Calculated properties

When Cs4NpO5 (I4/m) is calculated with r2SCAN+rVV10, the shortest Np–O distance is 2.02 angstrom and the shortest Cs–O distance is 2.97 angstrom. When Y6GeTe3S2 (C2/m) is calculated with r2SCAN+rVV10, the shortest Y–S distance is 2.79 angstrom, the shortest Y–Ge distance is 2.80 angstrom and the shortest Y–Te distance is 3.11 angstrom. When Br$_{10}$Ce$_{6}$Os (No. 2) is calculated with r2SCAN+U, the shortest Ce–Os distance is 2.74 angstrom and the shortest Ce–Br distance is 2.91 angstrom. When Au$_{3}$ClLa$_{4}$O$_{4}$ (No. 38) is calculated with r2SCAN, the shortest La–O distance is 2.37 angstrom, the nearest-neighbour Au–Au distance is 3.03 angstrom and the shortest La–Cl distance is 3.29 angstrom. When MnRu$_{2}$Sn (No. 123) is calculated with r2SCAN, the shortest Ru–Mn distance is 2.69 angstrom and the shortest Ru–Sn distance is 2.69 angstrom. When cadmium chloride (CdCl$_{2}$) (No. 166) is calculated with r2SCAN+rVV10, the shortest Cd–Cl distance is 2.64 angstrom. We ran r2SCAN+U+rVV10 on MoH2Br6 (P-1) and found that its shortest H–Br distance is 1.44 angstrom and its shortest Mo–Br distance is 2.56 angstrom. We ran r2SCAN+rVV10 on C$_{5}$H$_{4}$IN$_{2}$O$_{2}$Rh (No. 14) and found that its shortest N–H distance is 1.02 angstrom, its shortest C–H distance is 1.08 angstrom, its shortest C–O distance is 1.15 angstrom, its shortest C–N distance is 1.34 angstrom, its shortest Rh–C distance is 1.83 angstrom and its shortest H–I distance is 2.68 angstrom.